Formula	Symmetry	Method	Result
Pt4Au2InGa	P4/mmm	PBEsol	volume of the conventional unit cell 253.9 Å³; number of formula units Z 2
Sc3Co4P4	Immm	r2SCAN	volume of the conventional unit cell 287.1 Å³; number of formula units Z 2
velikite (Cu₂HgSnS₄)	-	HSE06	volume of the conventional unit cell (Z = 2) 345.5 Å³; volume per atom 21.60 Å³
AlBAsSb	R3m	r2SCAN+rVV10	volume of the conventional unit cell (hexagonal axes, 12 atoms) 229.5 Å³
orthorhombic AgAlTe₂	Pmn2₁	MS1	volume of the conventional unit cell 245.0 Å³; number of formula units Z 2
orthorhombic Ta₃W₁₃	Amm2	MACE-MPA-0 (machine-learned potential)	volume of the conventional unit cell (Z = 2) 524.8 Å³; volume per atom 16.40 Å³
MnP-type CrP	Pnma	PBEsol	volume of the conventional unit cell (8 atoms) 94.31 Å³
tetragonal Rb₂CuAuBr₂Cl₄	I4/mmm	r2SCAN+rVV10	volume of the conventional unit cell 540.2 Å³; number of formula units Z 2
orthorhombic CsRbTe₂	Pmc2₁	SCAN+rVV10	volume of the conventional unit cell 334.6 Å³; number of formula units Z 2
tetragonal Pb₅Bi₂O₂	P4/mmm	PBEsol	volume of the conventional unit cell (Z = 1) 236.1 Å³
ScGaNb2O8	P2	r2SCAN	volume of the conventional unit cell 133.6 Å³; number of atoms in the cell 12
rock-salt SnTe	Fm-3m	r2SCAN+rVV10	volume of the conventional unit cell 253.5 Å³; number of atoms in the cell 8
rhombohedral Ta₂AlC	R-3m	r2SCAN	volume of the conventional unit cell (hexagonal axes) 174.8 Å³; number of atoms in the cell 12
monoclinic Ti₃MnO₈	Cm	r2SCAN0	volume of the conventional unit cell (Z = 2) 271.7 Å³
tetragonal LiZn₂GaS₄	I-42m	optB88-vdW	volume of the conventional unit cell (Z = 2) 328.5 Å³
Ag3CuCl4	I-42m	r2SCAN+rVV10	volume of the conventional unit cell (Z = 2) 384.9 Å³
trigonal NbWC	P3m1	LDA	volume of the conventional unit cell (Z = 1) 38.54 Å³
monoclinic Ba₂CaCoV₂F₁₄	C2/c	r2SCAN+U	volume of the conventional unit cell (80 atoms) 1092 Å³
rhombohedral InY₂Al₄N₇	R3m	PBEsol	volume of the conventional unit cell (hexagonal axes) 550.8 Å³; number of formula units Z 3
orthorhombic Ga₃BP₄	Pmm2	PBEsol	volume of the conventional unit cell (Z = 1) 141.3 Å³
AlPS4	I-4	rev-vdW-DF2	volume of the conventional unit cell 263.6 Å³; number of atoms in the cell 12
BaAuZn2Ga	Fmm2	PBEsol	volume of the conventional unit cell 430.3 Å³; number of formula units Z 4
cubic Ca₆HfO₈	Fm-3m	PBEsol	volume of the conventional unit cell (Z = 4) 853.5 Å³; volume per atom 14.23 Å³
trigonal PbSi₇	P3m1	PET-OMAD-S (machine-learned potential)	volume of the conventional unit cell (8 atoms) 176.1 Å³; volume per atom 22.02 Å³
L12 Mn3Ir	Pm-3m	r2SCAN	volume of the conventional unit cell (4 atoms) 55.60 Å³; volume per atom 13.90 Å³
monoclinic Mn₂CrSbO₆	P2₁	r2SCAN+U	volume of the conventional unit cell 227.8 Å³; number of atoms in the cell 20
cubic Pt₂CuLi	Fm-3m	BEEF-vdW	volume of the conventional unit cell 220.1 Å³; number of atoms in the cell 16
H2Si2O3	I213	PBE	volume of the conventional unit cell (Z = 4) 640.4 Å³
In3GaTe2Se2	P3m1	LDA	volume of the conventional unit cell 237.7 Å³; number of formula units Z 1
alpha-Ta₂C	-	r2SCAN+rVV10	volume of the conventional unit cell (3 atoms) 41.13 Å³
HfTaW	Imma	HSE06	volume of the conventional unit cell (Z = 4) 227.9 Å³
Sc3TiIr4	P4/mmm	r2SCAN	volume of the conventional unit cell (Z = 1) 129.8 Å³